{"formula": "Sr4FePtO8", "sg": "Cmmm", "xc": "r²SCAN+U", "rms displacement at 298 K (Pt, a) [Å]": 0.050, "rms displacement at 298 K (Pt, b) [Å]": 0.056, "rms displacement at 298 K (Pt, c) [Å]": 0.050, "rms displacement at 298 K (O, a) [Å]": 0.098, "rms displacement at 298 K (O, b) [Å]": 0.101, "rms displacement at 298 K (O, c) [Å]": 0.098}
{"formula": "Na2Cd(SO4)2·4H2O", "sg": "P21/c", "xc": "DFT (r2SCAN)", "rms displacement at 298 K (O, a) [Å]": 0.132, "rms displacement at 298 K (O, b) [Å]": 0.144, "rms displacement at 298 K (O, c) [Å]": 0.140}